Calculated properties

Calculations on AlZnMg14 [Amm2, No. 38] with DFT (r2SCAN) yield a ratio of absorption cross-section to particle volume for a small sphere suspended in water at wavelengths of 400 to 700 nm of 4.3 μm²/μm³ and a ratio of absorption cross-section to particle volume for a small sphere suspended in water at wavelengths of 700 to 1350 nm of 1.1 μm²/μm³.
With DFT (r2SCAN), we obtain for Hf4GeC3 [P6_3/mmc, No. 194] a ratio of absorption cross-section to particle volume for a small sphere suspended in water at wavelengths of 400 to 700 nm of 16 μm²/μm³ and a ratio of absorption cross-section to particle volume for a small sphere suspended in water at wavelengths of 700 to 1350 nm of 5.5 μm²/μm³.
Calculations on Sn4AsTe2Se [P2/m, No. 10] with r2SCAN+rVV10 yield a ratio of absorption cross-section to particle volume for a small sphere suspended in water at wavelengths of 400 to 700 nm of 8.3 μm²/μm³ and a ratio of absorption cross-section to particle volume for a small sphere suspended in water at wavelengths of 700 to 1350 nm of 1.7 μm²/μm³.
Calculations on AgPt4La2As3 [P-4m2, No. 115] with DFT (r2SCAN) yield a ratio of absorption cross-section to particle volume for a small sphere suspended in water at wavelengths of 400 to 700 nm of 14 μm²/μm³ and a ratio of absorption cross-section to particle volume for a small sphere suspended in water at wavelengths of 700 to 1350 nm of 7.3 μm²/μm³.
Calculations on Bi2AuMg6 [P-62m, No. 189] with DFT (r2SCAN) yield a ratio of absorption cross-section to particle volume for a small sphere suspended in water at wavelengths of 400 to 700 nm of 11 μm²/μm³ and a ratio of absorption cross-section to particle volume for a small sphere suspended in water at wavelengths of 700 to 1350 nm of 3.1 μm²/μm³.
With DFT (r2SCAN), we obtain for Ga5Au2Sr [C2/m, No. 12] a ratio of absorption cross-section to particle volume for a small sphere suspended in water at wavelengths of 400 to 700 nm of 11 μm²/μm³ and a ratio of absorption cross-section to particle volume for a small sphere suspended in water at wavelengths of 700 to 1350 nm of 3.5 μm²/μm³.
With DFT (r2SCAN), we obtain for WMo2Al8 [C2/m] a ratio of absorption cross-section to particle volume for a small sphere suspended in water at wavelengths of 400 to 700 nm of 6.0 μm²/μm³ and a ratio of absorption cross-section to particle volume for a small sphere suspended in water at wavelengths of 700 to 1350 nm of 1.7 μm²/μm³.
With DFT (r2SCAN), we obtain for Zr6CBi [R-3] a ratio of absorption cross-section to particle volume for a small sphere suspended in water at wavelengths of 400 to 700 nm of 13 μm²/μm³ and a ratio of absorption cross-section to particle volume for a small sphere suspended in water at wavelengths of 700 to 1350 nm of 4.6 μm²/μm³.
With DFT (r2SCAN), we obtain for LaPd2Zn4 [P42/mnm] a ratio of absorption cross-section to particle volume for a small sphere suspended in water at wavelengths of 400 to 700 nm of 17 μm²/μm³ and a ratio of absorption cross-section to particle volume for a small sphere suspended in water at wavelengths of 700 to 1350 nm of 5.5 μm²/μm³.
With DFT (r2SCAN), we obtain for Sr2Ca3Mg [Cmmm] a ratio of absorption cross-section to particle volume for a small sphere suspended in water at wavelengths of 400 to 700 nm of 71 μm²/μm³ and a ratio of absorption cross-section to particle volume for a small sphere suspended in water at wavelengths of 700 to 1350 nm of 6.1 μm²/μm³.
Calculations on In5HfSc4 [P4/mmm, No. 123] with DFT (r2SCAN) yield a ratio of absorption cross-section to particle volume for a small sphere suspended in water at wavelengths of 400 to 700 nm of 14 μm²/μm³ and a ratio of absorption cross-section to particle volume for a small sphere suspended in water at wavelengths of 700 to 1350 nm of 7.5 μm²/μm³.
With DFT (r2SCAN), we obtain for Pd6Ge2As [P-62m] a ratio of absorption cross-section to particle volume for a small sphere suspended in water at wavelengths of 400 to 700 nm of 16 μm²/μm³ and a ratio of absorption cross-section to particle volume for a small sphere suspended in water at wavelengths of 700 to 1350 nm of 4.7 μm²/μm³.
Calculations on SnCdSbAs [R3m, No. 160] with r2SCAN+rVV10 yield a ratio of absorption cross-section to particle volume for a small sphere suspended in water at wavelengths of 400 to 700 nm of 7.8 μm²/μm³ and a ratio of absorption cross-section to particle volume for a small sphere suspended in water at wavelengths of 700 to 1350 nm of 2.9 μm²/μm³.
Calculations on GaRh2La2 [Cmce, No. 64] with DFT (r2SCAN) yield a ratio of absorption cross-section to particle volume for a small sphere suspended in water at wavelengths of 400 to 700 nm of 13 μm²/μm³ and a ratio of absorption cross-section to particle volume for a small sphere suspended in water at wavelengths of 700 to 1350 nm of 5.4 μm²/μm³.
With r2SCAN+rVV10, we obtain for Zn2Pt2Ba3As4 [P-3m1, No. 164] a ratio of absorption cross-section to particle volume for a small sphere suspended in water at wavelengths of 400 to 700 nm of 15 μm²/μm³ and a ratio of absorption cross-section to particle volume for a small sphere suspended in water at wavelengths of 700 to 1350 nm of 5.7 μm²/μm³.
Calculations on Al6Y [P4/nbm, No. 125] with DFT (r2SCAN) yield a ratio of absorption cross-section to particle volume for a small sphere suspended in water at wavelengths of 400 to 700 nm of 7.4 μm²/μm³ and a ratio of absorption cross-section to particle volume for a small sphere suspended in water at wavelengths of 700 to 1350 nm of 3.0 μm²/μm³.
Calculations on Sn2Cu4La3Ge2 [Immm, No. 71] with DFT (r2SCAN) yield a ratio of absorption cross-section to particle volume for a small sphere suspended in water at wavelengths of 400 to 700 nm of 12 μm²/μm³ and a ratio of absorption cross-section to particle volume for a small sphere suspended in water at wavelengths of 700 to 1350 nm of 4.4 μm²/μm³.
Calculations on SnZrCuS4 [Imma, No. 74] with DFT (r2SCAN) yield a ratio of absorption cross-section to particle volume for a small sphere suspended in water at wavelengths of 400 to 700 nm of 14 μm²/μm³ and a ratio of absorption cross-section to particle volume for a small sphere suspended in water at wavelengths of 700 to 1350 nm of 4.5 μm²/μm³.
Calculations on Zr4RhPt [I422] with DFT (r2SCAN) yield a ratio of absorption cross-section to particle volume for a small sphere suspended in water at wavelengths of 400 to 700 nm of 14 μm²/μm³ and a ratio of absorption cross-section to particle volume for a small sphere suspended in water at wavelengths of 700 to 1350 nm of 4.4 μm²/μm³.
With DFT (r2SCAN), we obtain for GaMgCa [Pnma, No. 62] a ratio of absorption cross-section to particle volume for a small sphere suspended in water at wavelengths of 400 to 700 nm of 18 μm²/μm³ and a ratio of absorption cross-section to particle volume for a small sphere suspended in water at wavelengths of 700 to 1350 nm of 5.6 μm²/μm³.
Calculations on AlZn2Rh4Hf [P4/mmm, No. 123] with DFT (r2SCAN) yield a ratio of absorption cross-section to particle volume for a small sphere suspended in water at wavelengths of 400 to 700 nm of 13 μm²/μm³ and a ratio of absorption cross-section to particle volume for a small sphere suspended in water at wavelengths of 700 to 1350 nm of 5.4 μm²/μm³.
With DFT (r2SCAN), we obtain for In5CoDy [P4/mmm, No. 123] a ratio of absorption cross-section to particle volume for a small sphere suspended in water at wavelengths of 400 to 700 nm of 10 μm²/μm³ and a ratio of absorption cross-section to particle volume for a small sphere suspended in water at wavelengths of 700 to 1350 nm of 4.7 μm²/μm³.
With DFT (r2SCAN), we obtain for Al2Au2Ba3 [Immm, No. 71] a ratio of absorption cross-section to particle volume for a small sphere suspended in water at wavelengths of 400 to 700 nm of 31 μm²/μm³ and a ratio of absorption cross-section to particle volume for a small sphere suspended in water at wavelengths of 700 to 1350 nm of 6.3 μm²/μm³.
Calculations on La2MgGaN [P4/mmm] with DFT (r2SCAN) yield a ratio of absorption cross-section to particle volume for a small sphere suspended in water at wavelengths of 400 to 700 nm of 20 μm²/μm³ and a ratio of absorption cross-section to particle volume for a small sphere suspended in water at wavelengths of 700 to 1350 nm of 5.7 μm²/μm³.
Calculations on Pd17Ba2 [R-3m, No. 166] with DFT (r2SCAN) yield a ratio of absorption cross-section to particle volume for a small sphere suspended in water at wavelengths of 400 to 700 nm of 20 μm²/μm³ and a ratio of absorption cross-section to particle volume for a small sphere suspended in water at wavelengths of 700 to 1350 nm of 4.9 μm²/μm³.
With DFT (r2SCAN), we obtain for GaIn2Mg8 [Immm, No. 71] a ratio of absorption cross-section to particle volume for a small sphere suspended in water at wavelengths of 400 to 700 nm of 6.1 μm²/μm³ and a ratio of absorption cross-section to particle volume for a small sphere suspended in water at wavelengths of 700 to 1350 nm of 2.5 μm²/μm³.
Calculations on Pd2BaGe2 [I4/mmm, No. 139] with DFT (r2SCAN) yield a ratio of absorption cross-section to particle volume for a small sphere suspended in water at wavelengths of 400 to 700 nm of 31 μm²/μm³ and a ratio of absorption cross-section to particle volume for a small sphere suspended in water at wavelengths of 700 to 1350 nm of 7.6 μm²/μm³.
With DFT (r2SCAN), we obtain for ZrIrSn [P-62m] a ratio of absorption cross-section to particle volume for a small sphere suspended in water at wavelengths of 400 to 700 nm of 8.6 μm²/μm³ and a ratio of absorption cross-section to particle volume for a small sphere suspended in water at wavelengths of 700 to 1350 nm of 3.5 μm²/μm³.
With DFT (r2SCAN), we obtain for Ga2Co2Y [P4/nmm, No. 129] a ratio of absorption cross-section to particle volume for a small sphere suspended in water at wavelengths of 400 to 700 nm of 22 μm²/μm³ and a ratio of absorption cross-section to particle volume for a small sphere suspended in water at wavelengths of 700 to 1350 nm of 4.7 μm²/μm³.
With DFT (r2SCAN), we obtain for Ga3Ru4B2 [P4/mmm, No. 123] a ratio of absorption cross-section to particle volume for a small sphere suspended in water at wavelengths of 400 to 700 nm of 12 μm²/μm³ and a ratio of absorption cross-section to particle volume for a small sphere suspended in water at wavelengths of 700 to 1350 nm of 5.4 μm²/μm³.
With DFT (r2SCAN), we obtain for ZnCu2Y [Pnma, No. 62] a ratio of absorption cross-section to particle volume for a small sphere suspended in water at wavelengths of 400 to 700 nm of 18 μm²/μm³ and a ratio of absorption cross-section to particle volume for a small sphere suspended in water at wavelengths of 700 to 1350 nm of 5.2 μm²/μm³.
Calculations on HfSc5N4 [C2/m, No. 12] with DFT (r2SCAN) yield a ratio of absorption cross-section to particle volume for a small sphere suspended in water at wavelengths of 400 to 700 nm of 29 μm²/μm³ and a ratio of absorption cross-section to particle volume for a small sphere suspended in water at wavelengths of 700 to 1350 nm of 8.7 μm²/μm³.